Calculated properties

Formula	Space group	System	Theory	Result
Cr2GaN	#166	-	PBEsol+DMFT	largest lasting moment of a d shell in the paramagnet 2.352 μB; largest instantaneous moment of a d shell 2.904 μB
Fe3Sn	#225	Zn-for-Fe substitution (ZnFe) (next to 4 Fe and 4 Sn), 16.7% Zn substitution	PBEsol+DMFT	largest lasting moment of a d shell in the paramagnet 2.051 μB; largest instantaneous moment of a d shell 2.422 μB
niobium disulfide	#42	-	PBEsol+DMFT	largest lasting moment of a d shell in the paramagnet 0.239 μB; largest instantaneous moment of a d shell 1.691 μB; mass enhancement of the quasiparticles 1.166
Ta5V3N6	#12	-	PBEsol+DMFT	largest lasting moment of a d shell in the paramagnet 0.379 μB; largest instantaneous moment of a d shell 1.842 μB; mass enhancement of the quasiparticles 1.302
Ni9Al2Ge	#123	neutral Ge vacancy (VGe), 48-atom supercell	PBEsol+DMFT	largest lasting moment of a d shell in the paramagnet 0.196 μB; largest instantaneous moment of a d shell 1.017 μB
VCu2	#63	-	PBEsol+DMFT	largest lasting moment of a d shell in the paramagnet 1.386 μB; largest instantaneous moment of a d shell 2.347 μB; mass enhancement of the quasiparticles 2.501
CsCrTe2	#166	(11-20) surface plane, 6.2 Å slab	PBEsol+DMFT	largest lasting moment of a d shell in the paramagnet 3.864 μB; largest instantaneous moment of a d shell 4.021 μB
RuAl3	#59	using the AgAl3 cell parameters	PBEsol+DMFT	largest lasting moment of a d shell in the paramagnet 0.139 μB; largest instantaneous moment of a d shell 1.470 μB; mass enhancement of the quasiparticles 1.111
Mn2ZnO6	#162	(10-11) surface plane, 11.9 Å slab	PBEsol+DMFT	largest lasting moment of a d shell in the paramagnet 2.604 μB; largest instantaneous moment of a d shell 2.912 μB
CoSc2O	#166	[0001] axis strained uniaxially by -3%	PBEsol+DMFT	largest lasting moment of a d shell in the paramagnet 0.238 μB; largest instantaneous moment of a d shell 1.421 μB; mass enhancement of the quasiparticles 1.268
MoZn3	#221	-	PBEsol+DMFT	largest lasting moment of a d shell in the paramagnet 0.071 μB; largest instantaneous moment of a d shell 1.653 μB; mass enhancement of the quasiparticles 1.109
AlWTiHf2N5	Imm2	-2% uniaxial strain along [010]	PBEsol+DMFT	largest lasting moment of a d shell in the paramagnet 0.179 μB; largest instantaneous moment of a d shell 1.443 μB; mass enhancement of the quasiparticles 1.130
Pd6MnNiS8	#10	-	PBEsol+DMFT	largest lasting moment of a d shell in the paramagnet 4.115 μB; largest instantaneous moment of a d shell 4.209 μB
PdNiAgIn2	P3m1	at 12 GPa	PBEsol+DMFT	largest lasting moment of a d shell in the paramagnet 0.049 μB; largest instantaneous moment of a d shell 0.919 μB; mass enhancement of the quasiparticles 1.101
CaCuF6	#12	-	PBEsol+DMFT	largest lasting moment of a d shell in the paramagnet 0.716 μB; largest instantaneous moment of a d shell 1.301 μB; mass enhancement of the quasiparticles 2.219
Nd2MnRePb2	#115	-	PBEsol+DMFT	largest lasting moment of a d shell in the paramagnet 3.272 μB; largest instantaneous moment of a d shell 3.480 μB
niobium monoselenide	#194	-	PBEsol+DMFT	largest lasting moment of a d shell in the paramagnet 0.163 μB; largest instantaneous moment of a d shell 1.729 μB; mass enhancement of the quasiparticles 1.153
Co8Pt	I4/mmm	neutral Co vacancy (next to 11 Co and 1 Pt), 27-atom cell	PBEsol+DMFT	largest lasting moment of a d shell in the paramagnet 1.168 μB; largest instantaneous moment of a d shell 1.747 μB
K2CaMn2Te4	Cm	-	PBEsol+DMFT	largest lasting moment of a d shell in the paramagnet 4.783 μB; largest instantaneous moment of a d shell 4.806 μB
FeNi2B	#62	+1.5% (001) biaxial strain, out-of-plane dimension fixed	PBEsol+DMFT	largest lasting moment of a d shell in the paramagnet 1.907 μB; largest instantaneous moment of a d shell 2.384 μB
gupeiite (triiron silicide)	-	[001] axis strained uniaxially by +2.4%	PBEsol+DMFT	largest lasting moment of a d shell in the paramagnet 2.294 μB; largest instantaneous moment of a d shell 2.574 μB
MnFeSi2	#4	-	PBEsol+DMFT	largest lasting moment of a d shell in the paramagnet 0.669 μB; largest instantaneous moment of a d shell 1.960 μB; mass enhancement of the quasiparticles 1.649
Co3N	P6322	-	PBEsol+DMFT	largest lasting moment of a d shell in the paramagnet 0.567 μB; largest instantaneous moment of a d shell 1.577 μB; mass enhancement of the quasiparticles 2.172
Ti2RhZn	#225	-	PBEsol+DMFT	largest lasting moment of a d shell in the paramagnet 0.249 μB; largest instantaneous moment of a d shell 1.679 μB; mass enhancement of the quasiparticles 1.260
MnGa2SbO8	#65	neutral O vacancy (VO) (next to 1 Ga, 1 Mn and 1 Sb), 24-atom supercell	PBEsol+DMFT	largest lasting moment of a d shell in the paramagnet 2.980 μB; largest instantaneous moment of a d shell 3.174 μB
barium cobaltite	#63	-	PBEsol+DMFT	largest lasting moment of a d shell in the paramagnet 1.110 μB; largest instantaneous moment of a d shell 1.684 μB; mass enhancement of the quasiparticles 4.019
Mn3Fe8Si5	#221	neutral Si vacancy (VSi) (site 2 of 3), 32-atom supercell	PBEsol+DMFT	largest lasting moment of a d shell in the paramagnet 2.520 μB; largest instantaneous moment of a d shell 2.912 μB
MnAl5	#189	-	PBEsol+DMFT	largest lasting moment of a d shell in the paramagnet 0.366 μB; largest instantaneous moment of a d shell 2.025 μB; mass enhancement of the quasiparticles 1.360
Co5Al4	#139	under biaxial strain of -4.5% in the (001) plane	PBEsol+DMFT	largest lasting moment of a d shell in the paramagnet 0.393 μB; largest instantaneous moment of a d shell 1.416 μB; mass enhancement of the quasiparticles 1.692
TiMnTe4	C2/m	at 2 GPa	PBEsol+DMFT	largest lasting moment of a d shell in the paramagnet 3.316 μB; largest instantaneous moment of a d shell 3.513 μB
Mn3CoAl4	#123	-	PBEsol+DMFT	largest lasting moment of a d shell in the paramagnet 2.595 μB; largest instantaneous moment of a d shell 2.992 μB
Zn2TiSnO6	#146	-	PBEsol+DMFT	largest lasting moment of a d shell in the paramagnet 0.000 μB; largest instantaneous moment of a d shell 1.160 μB